| Formula | Symmetry | System | Theory | Remark | Result |
|---|---|---|---|---|---|
| Pd4Pt15Ag | P4/mmm | - | r2SCAN meta-GGA | - | intensity reflection coefficient at 450 nm 72 %; intensity reflection coefficient at 550 nm 76 %; intensity reflection coefficient at 633 nm 79 %; intensity reflection coefficient at 650 nm 78 % |
| Sr2Ca3Sb4 | P21/c | - | r2SCAN+rVV10 | - | ω_max 220 cm-1; frequency of the uppermost LO branch as q → 0 220 cm-1; centroid of the phonon DOS 118 cm-1; Debye temperature from the mean phonon frequency 226 K; width of the widest forbidden frequency range between phonon bands 12 cm-1; zero-point vibrational energy 21.9 meV atom⁻¹ |
| Fe6Co2NiPd3 | C2/m | - | DFT-LDA | - | calculated band gap E_g 0.00 eV |
| RbVO2(IO3)2 | P-1 | p-type transport | r2SCAN with spin–orbit coupling | The holes are so heavy that they may hop rather than move in bands, which the calculation assumes | Seebeck coefficient at 600 K and a carrier concentration of 1e+18 cm⁻³ 766 μV/K; Seebeck coefficient at 600 K and a carrier concentration of 1e+19 cm⁻³ 568 μV/K; Seebeck coefficient at 600 K and a carrier concentration of 1e+20 cm⁻³ 369 μV/K; Seebeck coefficient at 600 K and a carrier concentration of 1e+21 cm⁻³ 169 μV/K |
| Y4Co3Cu | Pmm2 | - | r2SCAN meta-GGA | - | maximum local spin magnetic moment μ_spin within a sphere 1.52 μ_B |
| La3Ag2Al | P4/mmm | - | r2SCAN meta-GGA | - | free-carrier plasma energy without interband screening 3.44 eV; minimum principal-axis bare plasma energy ħω_p,min 2.84 eV; first (lowest) plasmon energy 11.15 eV; plasmonic quality factor −ε_1/ε_2 at 633 nm 0.38; fraction of incident sunlight absorbed by an opaque specimen 40 %; light transmittance τ_v of a 10 nm layer 30 % |
| BaRhIrSn2 | I-4m2 | -1.2% biaxial strain in the (100) plane | optB88-vdW | - | near-Fermi-level density of states (DOS, window half-width ≈ 0.2 eV) 0.447 states/eV per atom |
| Fe3O(HPO4)2(OH)3 | Cm | - | r2SCAN+U+rVV10 | - | magnetisation with non-collinear order allowed 0.00 T; resultant moment per magnetic site with spin orientations relaxed 0.00 μ_B |
| Mg4TaPN6 | Cm | - | r2SCAN meta-GGA | - | avg. NN distance at the Ta site (4 neighbors) 1.940 Å |
| MgZnSi | Pnma | - | r2SCAN meta-GGA | - | ρλ along the worst axis 34.6 ×10⁻¹⁶ Ω m² |
| CdTe0.257Se0.743 | F-43m | random alloy | r2SCAN+rVV10 | - | atomic volume 29.9 Å³ per atom |
| CoNiFeCu | Pmm2 | 1 + 1 superlattice | DFT (PBEsol) | - | atomic volume 10.8 Å³ per atom |
| Rb2TiP2 | Ibam | - | r2SCAN+rVV10 | - | vibrational Helmholtz energy A_vib at 50 K 30 meV atom⁻¹; vibrational Helmholtz energy A_vib at 100 K 24 meV atom⁻¹; vibrational Helmholtz energy A_vib at 200 K 0.0 meV atom⁻¹; vibrational Helmholtz energy A_vib at 298 K -35 meV atom⁻¹; vibrational Helmholtz energy A_vib at 600 K -183 meV atom⁻¹; vibrational Helmholtz energy A_vib at 1000 K -439 meV atom⁻¹ |
| VRh5Zn4 | P4/mmm | - | r2SCAN meta-GGA | - | average Bader volume of V 9.2 Å^3; average Bader volume of Rh 16.4 Å^3; average Bader volume of Zn 10.5 Å^3 |
| ZrZn2Si | P4/mmm | on the lattice of TiZn2Si | DFT-LDA | - | near-Fermi-level density of states (DOS, window half-width ≈ 0.2 eV) 0.232 states/eV per atom; mean Fermi velocity ⟨v_F⟩ 8.640 10⁵ m/s |
| SrMg3SiN4 | I41/a | - | HSEsol | - | formation enthalpy -1.14 eV atom⁻¹ |